Computed values

Compound	Symmetry	Functional	Remark	Result
PdNi8	I4/mmm, #139	r2SCAN	-	unit-cell volume (Z = 2) 198.9 Å³; volume per atom 11.05 Å³
Ti2Hg3Cs2S8	P-1, #2	HSE06	-	unit-cell volume 448.6 Å³; number of atoms in the cell 15; volume per atom 29.90 Å³
Al2CuIr2CrTi2	P-4m2, #115	r2SCAN	-	unit-cell volume 111.9 Å³; number of atoms in the cell 8; volume per atom 13.99 Å³
Al2Ga2In3N7	I-4m2, #119	PET-OMAD-S (machine-learned potential)	-	unit-cell volume (28 atoms) 356.9 Å³
Fe2NiPb	F-43m	HSE06	-	unit-cell volume 233.9 Å³; number of atoms in the cell 16
Mn4PdFe4	I4/mmm, #139	PBEsol	doubtful	unit-cell volume (18 atoms) 196.8 Å³
Sc6SbAs3Se2	C2, #5	PBEsol	-	unit-cell volume 492.5 Å³; number of formula units Z 2
ordered Si0.75Ge0.25	C2/m, #12	GFN1-xTB (tight binding)	-	unit-cell volume 360.8 Å³; number of atoms in the cell 16; volume per atom 22.55 Å³
TaKO3	Pm-3m, #221	HSE06	-	unit-cell volume (Z = 1) 63.42 Å³
AlSCl	P-3m1, #164	optB86b-vdW	-	unit-cell volume 140.4 Å³; number of formula units Z 2; volume per atom 23.40 Å³
NbCaO2N	Pmc2_1, #26	HSE06	-	unit-cell volume 246.8 Å³; number of formula units Z 4; volume per atom 12.34 Å³
InIr2Ta	I4/mmm, #139	r2SCAN	-	unit-cell volume (8 atoms) 129.6 Å³; volume per atom 16.20 Å³